Q: What does r²SCAN give for orthorhombic CaLaPd<sub>2</sub>In<sub>4</sub> (space group No. 38)?
A: The elastic stiffness C44 is 19.3 GPa, the elastic stiffness C55 is 34.3 GPa and the elastic stiffness C66 is 58.5 GPa.

Q: What does r²SCAN give for orthorhombic FePd<sub>3</sub>Au<sub>2</sub> (space group No. 65)?
A: The mean Bader charge on iron atoms is 0.86 e, the mean Bader charge on palladium atoms is -0.16 e and the mean Bader charge on gold atoms is -0.19 e.

Task: estimate the r²SCAN+rVV10 result for C₈H₉CoNO₆ (100) (space group P1̄, triclinic) (terminated by H (out of CH), with O, H, H, O, H, HN, O, CoH, C (out of CH) and HO beneath).
Answer: surface energy γ 0.3 J m⁻²

Task: estimate the r²SCAN result for rhombohedral TiVO<sub>3</sub>(11-20) surface (space group No. 161).
Answer: molecular N<sub>2</sub> adsorption energy (DFT, r2SCAN) -0.79 eV

Task: estimate the DFT-LDA result for rhodium-site gold in tetragonal Mg<sub>4</sub>RhCu<sub>3</sub> (space group No. 123) (1-in-4 replacement) (remark: doubtful: it includes the strain energy of another functional's geometry).
Answer: substitutional energy -0.2 eV

Q: What does HSE give for aluminum-site titanium in cubic MoAl<sub>12</sub> (space group No. 204) (4.17% Ti substitution)?
A: The near-Fermi-level density of states (DOS, window half-width ≈ 0.4 eV) is 0.306 states/eV per atom.

Q: What does r²SCAN+rVV10 give for monoclinic C<sub>8</sub>H<sub>4</sub>Br<sub>6</sub> (space group No. 15)?
A: The elastic stiffness C11 is 19.0 GPa, the elastic stiffness C12 is 9.1 GPa, the elastic stiffness C13 is 7.4 GPa, the elastic stiffness C22 is 15.1 GPa, the elastic stiffness C23 is 12.0 GPa and the elastic stiffness C33 is 17.7 GPa.

Q: What does r²SCAN give for hexagonal Hf<sub>4</sub>InC<sub>3</sub> (space group No. 194) (remark: metallic, and in good metals electrons carry most of the heat)?
A: The bulk/shear modulus ratio is 1.32, the speed of sound (longitudinal) is 5.41 km s⁻¹, the shear sound velocity is 3.32 km s⁻¹, the average sound velocity is 3.67 km s⁻¹, the Debye temperature (Θ<sub>D</sub>) is 442 K and the glass limit of κ<sub>lat</sub> is 1.1 W/(m K).

Task: estimate the r²SCAN with HSE06 band edges result for zirconium-site aluminum in triclinic Zr<sub>2</sub>ON<sub>2</sub> (space group No. 1) (1a (0.79, 0.32, 0.04)).
Answer: zero-phonon energy for electron capture at a centre of charge 0 2.05 eV, Franck–Condon shift for electron capture at charge 0 0.50 eV, ⟨ħω⟩ (e⁻ capture, initial q = 0) 64 meV, lower limit of the Huang-Rhys parameter for electron capture at q = 0 7.8, classical ΔE<sub>b</sub> for nonradiative electron capture at charge 0 1.19 eV and peak photon energy emitted if electron capture by the 0 charge state is radiative 1.55 eV

Q: What does r²SCAN give for orthorhombic Sm<sub>3</sub>Co<sub>2</sub>Ge<sub>3</sub>(010) surface (space group No. 63)?
A: The vacuum work function is 2.7 eV.

Task: estimate the r²SCAN+rVV10 result for monoclinic C<sub>3</sub>H<sub>8</sub>NO<sub>6</sub>PZn (space group No. 14).
Answer: effective mass of electrons 0.96 m₀

Task: estimate the r²SCAN+U result for the (100) facet of manganochromite (manganese(II) chromite) (outermost layer a half-occupied layer of Mn, subsurface 2 O).
Answer: E<sub>CBM</sub> − E<sub>SS</sub> (lowest unoccupied surface state) 0.58 eV and mean of the two principal surface stresses (tension positive) 2.0 N/m

Q: What does r²SCAN give for tetragonal Rh<sub>2</sub>TiGa (space group No. 139)?
A: The wavelength of the dip in R(λ) is 690 nm and the R<sub>min</sub> at the reflectivity dip is 48 %.

Q: What does r²SCAN give for cubic Y<sub>4</sub>C<sub>3</sub> (space group No. 220) (remark: signs depend on the cell's orientation)?
A: The e<sub>14</sub> component of the piezoelectric stress tensor is 3.11 C m⁻².

Q: What does r²SCAN give for triclinic CsSiAsTe (space group No. 2)?
A: The modulus of rigidity (G) is 7 GPa and the tensile modulus is 17 GPa.

Task: estimate the r²SCAN result for tetragonal ZrFeIr<sub>4</sub>Zn<sub>2</sub> (space group No. 123).
Answer: net magnetization 0.5 μ_B/atom